First-principles data

According to r2SCAN+rVV10, monoclinic NbO2I [P21/m] has a net magnetic moment of 0.00 μB per formula unit.

According to r2SCAN+rVV10, K2CuAuCl6 [P-1] has a magnetic moment of 0.00 μB/formula unit.

At the r2SCAN+rVV10 level, rhombohedral RhBi4K5Se2S8 [R-3m] shows a magnetic moment per formula unit of 0.00 μB.

According to HSE06, monoclinic Tb3GaS2 (terbium gallium sulfide) [C2/m] (remark: 4f moments left out) has a net magnetic moment per formula unit of 0.00 μB.

At the r²SCAN level, rhombohedral CdHfO3 (cadmium hafnate) [R3c] shows a net magnetic moment of 0.00 μB per formula unit.

At the SCAN level, tetragonal WCrO6 (tungsten chromium oxide) [P4/mmm] shows a net magnetic moment per formula unit of 0.00 μB.

According to PBEsol, orthorhombic PtCo3Si4 (platinum cobalt silicide) [Amm2] (remark: another spin order may be lower) has a net magnetic moment of 1.37 μB per formula unit.

At the r2SCAN+rVV10 level, PbSe [Cmcm] shows a magnetic moment of 0.00 μB per formula unit.

At the r²SCAN level, YRhSn2 [Cmcm] shows a total magnetic moment per formula unit of 0.00 μB.

According to PBE, Li2TeO4 [Imma] has a net magnetic moment of 0.00 μB per formula unit.

At the PBEsol level, rhombohedral Ti2CN [R-3m] shows a net magnetic moment per formula unit of 0.00 μB.

According to r²SCAN, Li5BiS4 [R-3m] has a net moment of 0.00 μB/formula unit.

According to r²SCAN, triclinic Sc2MoO5 (scandium molybdenum oxide) [P1] has a net magnetic moment of 2.0 μB/formula unit.

At the r²SCAN level, tetragonal BaZnSi (barium zinc silicide) [I41md] shows a net moment per formula unit of 0.00 μB.

At the HSE06 level, monoclinic AlSrGeN3 [Cc] shows a net magnetic moment of 0.00 μB per formula unit.

According to HISS, monoclinic Ni3PtAu2Cu9 intermetallic [Cm] (remark: another spin order may be lower) has a magnetic moment of 2.93 μB per formula unit.